Simulation summary

crystal & space group & case & functional & remark & result & observed \\
\hline
Zr$_{4}$N$_{3}$ & I4/mmm & (1 0 0) slab, 6.8 Å thick film & HSEsol & - & work function Φ 2.53 eV & - \\
rhombohedral Se & R$\bar{3}$ & 2 GPa & rVV10 & - & lowest zone-center optical phonon frequency (negative if imaginary) 88.81 cm⁻¹ & - \\
C14H16B2FeO4 & C2/m & - & r2SCAN+rVV10 & - & EFG tensor eigenvalue V$_{zz}$ for Fe 11.2 ×10²¹ V/m²; η of the EFG at Fe 0.29; EFG tensor eigenvalue V$_{zz}$ for B 2.81 ×10²¹ V/m²; η of the EFG at B 0.59; magnitude of the B quadrupole coupling constant 2.76 MHz; highest ν$_{NQR}$(B) 1.46 MHz & - \\
CrAg2Au8 & P-1 & - & r2SCAN & - & 3d orbital population per Cr atom (occupied states) 5.0; normalized first moment of the occupied Cr 3d projected density of states about E$_{F}$ -1.61 eV; 4d orbital population per Ag atom (occupied states) 9.9; normalized first moment of the occupied Ag 4d projected density of states about E$_{F}$ -4.66 eV; 5d orbital population per Au atom (occupied states) 9.8; normalized first moment of the occupied Au 5d projected density of states about E$_{F}$ -4.41 eV & - \\
half-Heusler SnAuTm & - & - & HSE06 & 4f levels left out & calculated energy gap 0.18 eV & - \\
YScP & I4/mmm & - & r2SCAN & - & calculated energy gap 0.00 eV & - \\
RbAs$_{4}$O$_{6}$At & P6/mmm & - & r2SCAN+rVV10 & - & electron mass m* in the basal (ab) plane 0.33 m_0; effective mass of electrons along the crystallographic c axis 0.97 m_0 & - \\
TlNaRbSb & R3m & - & r2SCAN+rVV10 shifted to the HSE06 gap & - & n$_{∞}$ 3.23; high-frequency relative permittivity 10.4; RI at 589 nm 4.07; zero-frequency electronic birefringence Δn(0) 0.421; birefringence Δn at 589 nm 1.859; lowest photon energy with direct absorption coefficient α$_{dir}$ ≥ 1 μm⁻¹ 1.36 eV & - \\
NiSbO$_{2}$ & C222$_{1}$ & ε_[100] = +1%, uniaxial & PBEsol & without LO-TO splitting & highest-frequency Γ mode without LO–TO splitting 529 cm⁻¹ & - \\
Tl2H2Te & R-3m & - & r2SCAN+rVV10 & - & valence-band separation E$_{v1}$ − E$_{v2}$ 1.61 eV & - \\
BiY$_{2}$K$_{3}$S$_{6}$ & C2/m & - & r2SCAN+rVV10 & - & CBM effective mass 0.77 m_0 & - \\
C$_{16}$H$_{21}$NO$_{2}$ & P2$_{1}$ & - & r2SCAN+rVV10 & - & calculated minimum direct band gap 4.59 eV & - \\
WCaON$_{2}$ & P1 & - & r2SCAN & signs depend on the cell's orientation & piezoelectric strain coefficient d$_{21}$ -7.2 pC/N; piezoelectric strain coefficient d$_{22}$ 12.0 pC/N; piezoelectric strain coefficient d$_{23}$ 0.2 pC/N; piezoelectric strain coefficient d$_{24}$ -30.8 pC/N; piezoelectric strain coefficient d$_{25}$ -8.1 pC/N; piezoelectric strain coefficient d$_{26}$ -10.9 pC/N & - \\
SnMgAsP & I2$_{1}$2$_{1}$2$_{1}$ & missing As atom & r2SCAN+rVV10 with HSE06 band edges & - & donor level (+1/0) above E$_{v}$ 0.59 eV; donor level (+1/0) below E$_{c}$ 1.12 eV; acceptor level (0/-1) above E$_{v}$ 0.86 eV; acceptor level (0/-1) below E$_{c}$ 0.85 eV & - \\
AuFrCl$_{4}$ & C2/c & - & r2SCAN+rVV10 shifted to the HSE06 gap & - & n$_{∞}$ 1.92; high-frequency relative permittivity 3.67; RI at 589 nm 2.00; zero-frequency electronic birefringence Δn(0) 0.256; birefringence Δn at 589 nm 0.324; Abbe no. 12 & - \\
Na$_{2}$LiN$_{3}$H$_{6}$ & P4$_{2}$/m & missing H atom, Wyckoff position 8k (0.24, 0.31, 0.43) & r2SCAN with HSE06 band edges & - & zero-phonon line for hole capture in charge state -1 2.19 eV; lattice relaxation energy for hole capture by the -1 charge state 1.30 eV; mean phonon energy ħω for hole capture at q = -1 55 meV; lower-bound Huang-Rhys factor for capture of a hole by the defect with charge -1 23.5; crossing-point barrier for nonradiative multiphonon hole capture by the center in charge state -1 0.15 eV; free-to-bound emission peak (radiative hole capture, initial q = -1) 0.88 eV & - \\
ScMnLiCl$_{6}$ & P$\bar{3}$1c & - & r2SCAN+U & - & CBM effective mass 5.20 m_0 & - \\
Zr$_{3}$In/a-ZrO$_{2}$ stack & - & - & r2SCAN with HSE06 band edges & a learned potential made the glass; doubtful & p-SBH 4.20 eV & - \\
TiVAl2 & I4/mmm & (100) surface, 9.6 Å film & r2SCAN & - & surface formation energy 1.93 J/m² & - \\
GaP(100) covered by PtGe$_{2}$ & - & - & r2SCAN & - & energy per unit interface area 0.83 J/m² & - \\
Zn$_{3}$TeS$_{2}$ & Cc & n-type carriers & r2SCAN + SOC & - & (PF/τ)_max (300 K) 1.6 ×10¹⁰ W/(m K² s); (PF/τ)_max (600 K) 4.4 ×10¹⁰ W/(m K² s); (PF/τ)_max (900 K) 7.9 ×10¹⁰ W/(m K² s) & - \\
CrWSi$_{2}$ & P4mm & - & r2SCAN & - & 5d orbital population per W atom (occupied states) 5.2; normalized first moment of the occupied W 5d projected density of states about E$_{F}$ -3.10 eV; 3d orbital population per Cr atom (occupied states) 5.4; normalized first moment of the occupied Cr 3d projected density of states about E$_{F}$ -2.22 eV; 3p orbital population per Si atom (occupied states) 2.7; normalized first moment of the occupied Si 3p projected density of states about E$_{F}$ -4.82 eV & - \\
IrKSe$_{2}$ & R$\bar{3}$m & (0001) slab & r2SCAN+rVV10 & may be polar & surface formation energy 1.12 J/m² & - \\
Ni$_{2}$Mg$_{3}$Si$_{4}$ & C2/m & - & r2SCAN & - & plasma energy ħω_p 4.91 eV; rms band velocity at the Fermi level 6.00 ×10⁵ m/s; interconnect figure of merit ρλ 13.1 ×10⁻¹⁶ Ω m²; minimum plasma frequency 3.26 eV; max. plasma freq. 6.56 eV; resistivity–mean free path product along the best axis 7.73 ×10⁻¹⁶ Ω m² & - \\
YNi2Sb2 & P4/nmm & - & r2SCAN & - & small-sphere absorption in water over the 400–700 nm range 18 μm²/μm³; small-sphere absorption in water over the 700–1350 nm range 6.8 μm²/μm³ & - \\
WNi2Pt & I-4m2 & - & r2SCAN & - & shear modulus 109 GPa; Young's modulus E 290 GPa; Poisson coefficient 0.33; calculated density 16 g/cm³; bulk modulus of elasticity 287 GPa; universal elastic anisotropy (A$_{U}$) 1.1 & - \\
Ir$_{2}$NiTi & P4/mmm & - & r2SCAN & - & minimum Ni–Ir interatomic distance 2.64 Å; minimum Ti–Ir interatomic distance 2.64 Å & - \\
Pt$_{3}$HfMg$_{2}$ & P$\bar{3}$m1 & - & rev-vdW-DF2 & doubtful: it includes the strain energy of another functional's geometry & formation enthalpy -0.95 eV atom⁻¹ & - \\
ZrNd$_{2}$Rb$_{2}$Se$_{6}$ & C2/m & - & r2SCAN+rVV10 & - & cell volume per atom 32.8 Å^3/atom & - \\
Pt7SnGe2 & I4/mmm & - & r2SCAN & - & plasma energy ħω_p 4.40 eV; rms band velocity at the Fermi level 6.21 ×10⁵ m/s; interconnect figure of merit ρλ 17.0 ×10⁻¹⁶ Ω m²; minimum plasma frequency 4.27 eV; max. plasma freq. 4.65 eV; resistivity–mean free path product along the best axis 13.8 ×10⁻¹⁶ Ω m² & - \\
LiBC & P63/mmc & at 600 K & r2SCAN & - & frequency ω at which the normalized cumulative κ$_{L}$ reaches 50% 460 cm⁻¹; frequency ω at which the normalized cumulative κ$_{L}$ reaches 90% 899 cm⁻¹ & - \\
SnS2 & R-3m & - & r2SCAN+D3(BJ) & - & lattice parameter a 3.660 Å; unit-cell edge length c 53.57 Å & a = 3.64, c = 53 Å (rhombohedral R-3m) \\